crystal  space group  case  functional  remark  result
Y2H2Te3Se  Pm  -  PET-OMAD-S+D3(BJ) (machine-learned potential)  doubtful: it relaxed to a cell whose proportions differ from the given one's by over 8%  cell volume per atom 24.9 Å³ per atom
CuInGa  P4/nmm  -  r2SCAN meta-GGA  -  unscreened Drude plasma frequency ħω_p 8.19 eV; minimum unscreened ħω_p over polarizations 8.00 eV; lowest plasmon energy 12.98 eV; −Re(ε)/Im(ε) at a wavelength of 633 nm 0.17; solar absorptivity of the opaque material 20 %; visible transmittance T_vis at a film thickness of 10 nm 10 %
TlGdCu2F8  I422  Gd-155 Mossbauer data  r2SCAN meta-GGA  -  Gd isomer shift relative to the SmPd3 source 0.62 mm/s; nuclear quadrupole coupling constant of gadolinium 2.68 mm/s; electric field gradient Vzz at Gd 6.10 ×10²¹ V/m²; η of the EFG at Gd 0.00
β-Cu3Ti  -  -  r2SCAN+SOC  doubtful: it includes the strain energy of another functional's geometry  formation energy -0.10 eV/atom